- TiRuCN (space group P4/mmm): LDA net magnetic moment 0.00 μB per formula unit
- VSnO4 (space group Cmmm): PBEsol+U total magnetic moment per formula unit 1.00 μB
- Ti6TlSn (space group Pm-3): r2SCAN net moment 6.83 μB/formula unit
- CuF6 (space group R-3): r2SCAN total magnetic moment 1.00 μB per formula unit
- Co3ZnF8 (space group P2/m): HSE03 (remark: another spin order may be lower) total spin moment per formula unit 9.0 μB
- Ir2Co3 (space group I4/mmm): r2SCAN (remark: doubtful; another spin order may be lower) M_tot per f.u. 2.41 μ_B
- Ca4P2Te (space group R-3m): HSE06 total spin moment 0.00 μB/formula unit
- marcasite-type FeP2: r2SCAN total spin moment per formula unit 0.00 μB
- GdFeSi (space group P4/nmm): r²SCAN+rVV10 magnetic moment per formula unit 5.41 μB
- Ca2Fe2TaN5 (space group Pbam): r2SCAN M_tot per f.u. 0.00 μ_B
- LuThRu (space group Pnma): r2SCAN total magnetic moment per formula unit 0.00 μB
- Gd2Te3 (space group Pnma): LDA+U (remark: other calculations of this phase find no net moment) magnetic moment per formula unit 14.01 μB
- MnNbS4 (space group P2/m): rev-vdW-DF2 magnetic moment per formula unit 2.14 μB
- TbCoGa (space group Pnma): PBE (remark: 4f moments left out) net moment 0.00 μB/formula unit
- YSc2Zn2 (space group Cmcm): r2SCAN total magnetic moment 0.00 μB per formula unit
- Sr4CoRe2O12 (space group R-3m): r²SCAN+U net moment 0.00 μB/formula unit
- TiBH (space group R-3m): r2SCAN total spin moment 0.00 μB/formula unit
- TlSr16Hf7O32 (space group P2/m): r2SCAN (remark: the magnetic order is undecided) total spin moment per formula unit 1.00 μB
- TlMnBr3 (space group Pm-3m): EV93 net magnetic moment 0.00 μB per formula unit
- Na2Fe2Nb4O13 (space group C2/m): PBE+U total magnetic moment 0.00 μB per formula unit
- Cs3B11CH2 (space group I4mm): r²SCAN+rVV10 total spin moment 0.00 μB/formula unit
- Zr4TiGa3 (space group Pmm2): r2SCAN total magnetic moment per formula unit 0.00 μB
- VAsO4 (space group P21/m): r2SCAN net moment 0.00 μB/formula unit
- ZrMn6Si6 (space group P6/mmm): r2SCAN net magnetic moment 0.00 μB per formula unit
- CrMn2Pd (space group Fm-3m): PBEsol (remark: doubtful) magnetic moment 4.72 μB/formula unit
- Li2SiO3 (space group C2/m): r2SCAN net moment 0.00 μB/formula unit
- DyCu31O48 (space group R3): r²SCAN+U (remark: 4f moments left out) net magnetic moment 2.00 μB/formula unit
- CoAuSn2 (space group P-3m1): PBEsol net magnetic moment 0.00 μB/formula unit
- OsAsP (space group P21/c): r2SCAN magnetic moment 0.00 μB per formula unit
- gamma-TeO2: r2SCAN magnetic moment 0.00 μB per formula unit
- Sc2Ti6N7 (space group Fm-3m): r2SCAN total spin moment 0.00 μB/formula unit
- Pt2S5 (space group Pmmm): r²SCAN+rVV10 total magnetic moment 0.00 μB/formula unit